Calculated properties

Cu4KAsS4 in P21, #4, As vacancy defect (Vac(As)) by HSE06 hybrid DFT (remark: further charges may be stable) -> E(+1/−2) - E_VBM 1.12 eV, E_CBM - E(+1/−2) 1.12 eV, E(−2/−3) - E_VBM 1.43 eV, E_CBM - E(−2/−3) 0.82 eV
ZrTiO4 in P2/c, Ti vacancy by HSE06 hybrid DFT -> E(+4/+3) - E_VBM 1.00 eV, E_CBM - E(+4/+3) 3.75 eV, E(0/−4) - E_VBM 2.20 eV, E_CBM - E(0/−4) 2.54 eV
wurtzite MgTe, Sb at the Te position (Sb(Te)) by DD-RSH-CAM (remark: further charges may be stable) -> E(+3/+1) - E_VBM 0.51 eV, E_CBM - E(+3/+1) 3.57 eV, E(+1/0) - E_VBM 1.03 eV, E_CBM - E(+1/0) 3.05 eV, E(0/−1) - E_VBM 1.28 eV, E_CBM - E(0/−1) 2.80 eV
pseudocubic Si3P4 in P-43m, P vacancy by r2SCAN with HSE06 band edges -> E(+1/0) - E_VBM 0.41 eV, E_CBM - E(+1/0) 0.60 eV, E(0/−1) - E_VBM 0.72 eV, E_CBM - E(0/−1) 0.29 eV
ZrRhNaO4 in Imma, #74, Rh on the Na site (Rh(Na)) by r2SCAN with HSE06 band edges (remark: further charges may be stable) -> E(−2/−4) - E_VBM 2.56 eV, E_CBM - E(−2/−4) 0.52 eV
stannite SnCdCu2S4 in I-42m, #121, Sn on the Cu site (Sn(Cu)) by r2SCAN with HSE06 band edges (remark: further charges may be stable) -> E(+3/+2) - E_VBM 0.04 eV, E_CBM - E(+3/+2) 1.02 eV, E(+2/+1) - E_VBM 0.23 eV, E_CBM - E(+2/+1) 0.84 eV, E(+1/0) - E_VBM 1.05 eV, E_CBM - E(+1/0) 0.01 eV
Ba13Sn8Si6As22 in I-42m, Sm on Sn's site by HSE06 hybrid DFT (remark: 4f levels left out) -> E(+1/0) - E_VBM 0.90 eV, E_CBM - E(+1/0) 0.28 eV, E(0/−1) - E_VBM 1.01 eV, E_CBM - E(0/−1) 0.17 eV
TiMg3SrN4 in I41/a, #88, Al at the Mg position (Al(Mg)), Wyck. 16f, x/a = 0.02, y/b = 0.41, z/c = 0.06 by HSE06 hybrid DFT -> E(+1/0) - E_VBM 3.22 eV, E_CBM - E(+1/0) 0.37 eV, E(0/−1) - E_VBM 3.43 eV, E_CBM - E(0/−1) 0.17 eV
PrOBr in P4/nmm, #129, Pr vacancy defect (Vac(Pr)) by HSE06 hybrid DFT (remark: 4f levels left out) -> E(+3/+2) - E_VBM 0.55 eV, E_CBM - E(+3/+2) 4.97 eV, E(+2/+1) - E_VBM 0.70 eV, E_CBM - E(+2/+1) 4.83 eV, E(+1/−1) - E_VBM 1.45 eV, E_CBM - E(+1/−1) 4.08 eV
MgCd4S5 in R3m, Li on Mg's site by DD-RSH-CAM -> E(+1/−1) - E_VBM 0.93 eV, E_CBM - E(+1/−1) 2.12 eV
anatase TiO2 in I41/amd, #141, N at the O position (N(O)) by HSE06 hybrid DFT (remark: the host may rearrange around N_O(+7); N_O(+7) may not be converged) -> E(+7/+5) - E_VBM 1.42 eV, E_CBM - E(+7/+5) 2.22 eV
BaSb2O6 in P-31m, C on O's site by HSE06 hybrid DFT (remark: further charges may be stable) -> E(+4/+2) - E_VBM 1.05 eV, E_CBM - E(+4/+2) 3.78 eV, E(+2/0) - E_VBM 3.12 eV, E_CBM - E(+2/0) 1.71 eV, E(0/−1) - E_VBM 4.13 eV, E_CBM - E(0/−1) 0.70 eV
glassy Nb2O5, F interstitial defect (F(i)), ⟨…⟩ over sites by r2SCAN meta-GGA (remark: the same calculation in HSE06 failed its lab check; a learned potential made the glass) -> E(0/−1) - E_VBM 0.21 eV
HfSe3 in P21/m, #11, I at the Se position (I(Se)), reduced coordinates (0.74, 0.25, 0.45), position 2e by r2SCAN+rVV10 with HSE06 band edges (remark: further charges may be stable) -> E(+1/0) - E_VBM 0.90 eV, E_CBM - E(+1/0) 0.04 eV
CdSbP in C2, #5, H interstitial defect (H(i)) by HSE06 hybrid DFT -> E(+1/0) - E_VBM 0.71 eV, E_CBM - E(+1/0) 0.00 eV
ordered Cu3Ta0.5Nb0.5Se4 in F-43m, #216, F at the Se position (F(Se)), reduced coordinates (0.12, 0.12, 0.12), position 16e by HSE06 hybrid DFT -> E(+1/0) - E_VBM 1.66 eV, E_CBM - E(+1/0) 0.64 eV
breyite (CaSiO3) in P-1, #2, native O interstitial (O(i)) by DD-RSH-CAM -> E(−1/−2) - E_VBM 4.99 eV, E_CBM - E(−1/−2) 3.88 eV
tilasite (CaMgAsO4F), N at the O position (N(O)), Wyck. 8f, x/a = 0.11, y/b = 0.22, z/c = 0.62 by HSE06 hybrid DFT -> E(+3/+2) - E_VBM 1.41 eV, E_CBM - E(+3/+2) 4.91 eV, E(0/−1) - E_VBM 2.91 eV, E_CBM - E(0/−1) 3.41 eV
wurtzite AlN in P63mc, Si on Al's site next to Y on Al's site by r2SCAN meta-GGA -> E(+1/0) - E_VBM 4.60 eV, E(0/−1) - E_VBM 4.86 eV
amorphous La2O3, Be on La's site, mean over sites by r2SCAN meta-GGA (remark: the same calculation in HSE06 failed its lab check; a learned potential made the glass) -> E(0/−1) - E_VBM 0.09 eV
α-AgSbS2 in C2/c, #15, S vacancy defect (Vac(S)), Wyck. 8f, x/a = 0.14, y/b = 0.15, z/c = 0.7 by HSE06 hybrid DFT (remark: further charges may be stable) -> E(+2/0) - E_VBM 0.72 eV, E_CBM - E(+2/0) 1.40 eV
double perovskite TaInSr2O6, Pr at the Sr position (Pr(Sr)) by r2SCAN with HSE06 band edges (remark: 4f levels left out) -> E(+1/0) - E_VBM 5.08 eV, E_CBM - E(+1/0) 0.77 eV
Ga4SnO7 in Pmn21, Sn on Ga's site, site 4b at 0.24 0.68 0.02 by r2SCAN with HSE06 band edges -> E(+1/−1) - E_VBM 2.49 eV, E_CBM - E(+1/−1) 1.41 eV
Sr7HfB6O18 in R-3, #148, F at the O position (F(O)), Wyck. 18f, x/a = 0.01, y/b = 0.74, z/c = 0.8 by r2SCAN with HSE06 band edges (remark: further charges may be stable) -> E(+1/−1) - E_VBM 4.75 eV, E_CBM - E(+1/−1) 1.38 eV
Sc2Se2S in C2/m, #12, F at the Se position (F(Se)) by HSE06 hybrid DFT -> E(+1/0) - E_VBM 1.52 eV, E_CBM - E(+1/0) 0.01 eV
TiZnF6 in R-3, #148, Ta at the Ti position (Ta(Ti)) by r2SCAN with HSE06 band edges (remark: further charges may be stable; Its formation energy is below zero at every Fermi level, so either the crystal takes up this defect in bulk, or a competing phase that would limit it isn't listed) -> E(+1/0) - E_VBM 4.91 eV, E_CBM - E(+1/0) 1.63 eV
ZrSrF6 in Cmme, #67, native Zr interstitial (Zr(i)) by HSE06 hybrid DFT (remark: further charges may be stable) -> E(+1/0) - E_VBM 7.42 eV, E_CBM - E(+1/0) 1.30 eV
NaGaO2 in Pna21, Na vacancy by r2SCAN with HSE06 band edges (remark: further charges may be stable) -> E(0/−1) - E_VBM 1.77 eV, E_CBM - E(0/−1) 2.89 eV
Si2CN4 in Aea2, #41, Fe interstitial defect (Fe(i)) by HSE06 hybrid DFT -> E(−1/−2) - E_VBM 4.61 eV, E_CBM - E(−1/−2) 1.18 eV, E(−2/−3) - E_VBM 5.64 eV, E_CBM - E(−2/−3) 0.15 eV
α-PbO2-type MgF2, Zn at the Mg position (Zn(Mg)) by r2SCAN with HSE06 band edges (remark: further charges may be stable) -> E(+1/0) - E_VBM 2.31 eV, E_CBM - E(+1/0) 7.35 eV, E(0/−2) - E_VBM 9.42 eV
21R-SiC in R3m, Ni on Si's site, site 3a at 0 0 0.24 by HSE06 hybrid DFT -> E(+1/0) - E_VBM 0.46 eV, E_CBM - E(+1/0) 2.28 eV, E(0/−1) - E_VBM 1.15 eV, E_CBM - E(0/−1) 1.59 eV, E(−1/−2) - E_VBM 2.41 eV, E_CBM - E(−1/−2) 0.33 eV
Zr7Sr2O16 in R-3, #148, Li at the Sr position (Li(Sr)) by DD-RSH-CAM -> E(+2/+1) - E_VBM 1.84 eV, E_CBM - E(+2/+1) 4.98 eV, E(+1/−1) - E_VBM 2.25 eV, E_CBM - E(+1/−1) 4.57 eV